Ca₈Mn₃Rh₂ (space group P4mm, tetragonal) by PBE → cell volume 375.7 Å³, number of formula units Z 1, volume per atom 28.90 Å³